Calculated properties

Pb5S2SeTe2 (I4mm) ((110) biaxial strain, ε∥ = +3%, ε⊥ = 0) was studied in r2SCAN, where its average nearest-neighbor distance equals 2.928 Å, its shortest Te nearest-neighbour distance equals 3.099 Å and its longest Te–neighbour distance in the first coordination sphere equals 3.796 Å.
Within r2SCAN, the (100) surface of La2Ru2Al (Immm) (6.0 Å film) is found to have an average nearest-neighbor distance of 2.585 Å, a film thickness measured between the outermost atomic centers of 4.641 Å and a shortest interatomic contact of 2.433 Å.
A (001)-oriented slab of ordered Ba0.5Sr0.5 (thickness ≈ 10 Å, Cs substituted for the outermost Ba) was studied in PBEsol, where its average nearest-neighbor distance equals 4.297 Å, its thickness d from the bottommost to the topmost atom equals 9.488 Å and its distance from a substituted site to the nearest host atom in the film equals 4.702 Å.
Ta3B4 (Immm) (+4.5% [100]/[001] shear strain) was studied in r2SCAN, where its average nearest-neighbor distance equals 2.049 Å, its shortest B nearest-neighbour distance equals 1.797 Å and its longest B–neighbour distance in the first coordination sphere equals 1.894 Å.